r2SCAN run on TiAl3-type Pd3In (I4/mmm, tetragonal), under uniaxial strain of +1.5% in the [100] direction finished: density of states within about 0.2 eV of the Fermi level = 0.368 states/eV per atom, mean Fermi velocity = 7.049 10⁵ m/s, energy relative to the unstrained cell = 0.997 meV/atom, uniaxial stress, positive in tension = 1.361 GPa
HSE06 run on Na3Ag2SbO6 (C2/m, monoclinic) finished: computed band gap = 1.97 eV
r2SCAN run on TiNbCAs (P63mc) (remark: metallic, and in good metals electrons carry most of the heat) finished: electronic thermal conductivity by Wiedemann Franz at 300 K = 27 W/(m K), bulk over shear modulus = 1.48, longitudinal sound speed = 7.43 km/s, transverse sound speed = 4.43 km/s, mean sound speed = 4.90 km/s, Debye temperature = 609 K, minimum lattice thermal conductivity = 1.6 W/(m K)
PET-OMat-S (machine-learned potential) run on ReAlPb (I4mm, tetragonal) finished: elastic constant C44 = 90.37 GPa, Poisson's ratio (Hill average) = 0.216, longitudinal speed of sound in a polycrystal = 4.161 km/s, transverse speed of sound in a polycrystal = 2.504 km/s, elastic Debye temperature = 314.0 K
r2SCAN run on La3Cu4Al4 (I-43m) finished: electrons per atom (filled shells, La 5d) = 2.3, band centre from the Fermi level (filled shells, La 5d) = -1.81 eV, electrons per atom (filled shells, La 4f) = 0.1, band centre from the Fermi level (filled shells, La 4f) = -1.55 eV, electrons per atom (filled shells, Cu 3d) = 9.7, band centre from the Fermi level (filled shells, Cu 3d) = -3.30 eV
r2SCAN run on ScHf7Zr2 (Cmmm, orthorhombic) finished: absorption of a small sphere in water (400 to 700 nm) = 14 μm²/μm³, absorption of a small sphere in water (700 to 1350 nm) = 5.2 μm²/μm³
rVV10 run on TiFe4Ir (F-43m, cubic), under uniaxial strain of -2.4% in the [001] direction finished: energy relative to the unstrained cell = 4.640 meV/atom, uniaxial stress, positive in tension = -4.984 GPa
r²SCAN+rVV10 run on barium hydride bromide (P4/nmm, tetragonal) finished: computed band gap = 3.43 eV